In4Al3N6As [R3m]; HSE12; cell volume V (hexagonal axes, Z = 3) 617.6 Å³
AlB2-type MnB2; r2SCAN (remark: not the ground state); cell volume V (3 atoms) 23.99 Å³
hexagonal CdTe; Stillinger-Weber (force field); unit-cell volume (4 atoms) 135.9 Å³; volume per atom 33.98 Å³
Ba2CoSi [R3m]; PBEsol; unit-cell volume (hexagonal axes) 380.8 Å³; number of atoms in the cell 12
Cu2AuBiSe4 [I-42m, No. 121]; r²SCAN+rVV10; unit-cell volume 389.8 Å³; number of formula units Z 2
Zn2HfSiO6 [R3]; r2SCAN; cell volume V (hexagonal axes, Z = 6) 606.7 Å³; volume per atom 10.11 Å³
V3PtN [Pm-3m, No. 221]; PBEsol; unit cell volume 58.76 Å³; number of formula units Z 1; volume per atom 11.75 Å³
Y12Bi3PdSe8 [C2/m, No. 12]; r²SCAN+rVV10; unit cell volume (48 atoms) 1225 Å³; volume per atom 25.52 Å³